1. manganese palladium telluride MnPdTe$_{2}$ (space group R3m): r2SCAN+rVV10 single-crystal elastic constant C11 62.2 GPa, single-crystal elastic constant C12 38.7 GPa, single-crystal elastic constant C13 18.5 GPa, single-crystal elastic constant C33 45.4 GPa, single-crystal elastic constant C44 12.2 GPa, single-crystal elastic constant C14 -2.5 GPa
2. ZrH2S (space group Pmmn): r²SCAN minimum H–H interatomic distance 2.05 Å, minimum zirconium–hydrogen bond distance d$_{min}$ 2.11 Å, minimum zirconium–sulfur bond distance d$_{min}$ 2.61 Å
3. magnesium zinc oxide Mg$_{2}$ZnO$_{3}$ (space group P-3m1): r²SCAN mean atomic volume 9.4 Å³/atom
4. IrAu$_{2}$Sn$_{4}$ intermetallic (space group C2/m): r²SCAN density of states at the Fermi level 0.37 per eV per atom
5. Hf$_{2}$N$_{2}$Se (space group P-3m1): r²SCAN F$_{vib}$ including zero-point energy at 50 K 57 meV/atom, F$_{vib}$ including zero-point energy at 100 K 55 meV/atom, F$_{vib}$ including zero-point energy at 200 K 42 meV/atom, F$_{vib}$ including zero-point energy at 298 K 21 meV/atom, F$_{vib}$ including zero-point energy at 600 K -81 meV/atom, F$_{vib}$ including zero-point energy at 1000 K -272 meV/atom
6. Ta$_{4}$W intermetallic (space group R-3m), uniaxial ε_[11-20] = -4.5%, ε$_{⊥}$ = 0: MACE-MPA-0 (machine-learned potential) lowest zone-center optical phonon frequency (negative if imaginary) 128.6 cm-1
7. BaCd(SeO$_{4}$)$_{2}$ (space group R-3): HSE06 calculated smallest direct gap 5.29 eV, calculated E$_{g}$^SOC 5.14 eV
8. L12 TiIr$_{3}$ (space group Pm-3m): r²SCAN density of states at the Fermi level with spin-orbit coupling 0.67 per eV per atom, atomization energy per atom with SOC 6.73 eV per atom
9. C20H28Cl2CoN8O12 (space group P-1): r2SCAN+rVV10 energy above the convex hull 480 meV/atom, cohesion energy 4.41 eV per atom, theoretical density 1.71 g cm⁻³
10. La8AgCu2 (space group C2/m), (010) surface, 7.7 Å film: r²SCAN electron work function 2.90 eV
11. GdSn intermetallic (space group Pm-3m): PBEsol+U calculated E$_{gap}$ 0.00 eV
12. orthorhombic LaInO$_{3}$ (space group Pnma): SCAN ΔE$_{f}$ -2.81 eV per atom